{"formula": "TaNbI₆Br₂", "sg": "C2", "xc": "PET-OMAD-S (machine-learned potential)", "remark": "doubtful: it includes the strain energy of another functional's geometry", "mixing enthalpy with respect to C2/m TaI₃Br and C2/m NbI₃Br [meV/atom]": -0.924}